crystal, symmetry, functional, result
Sc4AuGa3, Pmm2, DFT (r2SCAN), energy above hull 17 meV/atom; cohesive energy 4.22 eV/atom; states at Fermi level 0.64 per eV per atom; unenhanced Sommerfeld coefficient 12.08 mJ/(mol K²); density 6.16 g/cm³; formation energy with spin-orbit coupling -0.724 eV/atom
HfNiCu, I4mm, DFT (r2SCAN), energy above hull 45 meV/atom; cohesive energy 5.30 eV/atom; states at Fermi level 0.37 per eV per atom; unenhanced Sommerfeld coefficient 2.61 mJ/(mol K²); density 11.59 g/cm³; formation energy with spin-orbit coupling -0.336 eV/atom
La3ScAu2, Ibam, DFT (r2SCAN), energy above hull 51 meV/atom; cohesive energy 4.39 eV/atom; states at Fermi level 1.02 per eV per atom; unenhanced Sommerfeld coefficient 14.40 mJ/(mol K²); density 7.97 g/cm³; formation energy with spin-orbit coupling -0.641 eV/atom
MoRh5Zn4, P4/mmm, DFT (r2SCAN), energy above hull 37 meV/atom; cohesive energy 4.25 eV/atom; states at Fermi level 0.54 per eV per atom; unenhanced Sommerfeld coefficient 12.8 mJ/(mol K²); density 10.7 g/cm³